crystal & symmetry & functional & result \\
\hline
Zn$_3$Ba$_2$As$_2$O$_2$ & I4/mmm & HSE06 & total spin moment per formula unit 0.00 μB \\
cadmium metastannate & R3c & HSE06 & net moment 0.00 μB/formula unit \\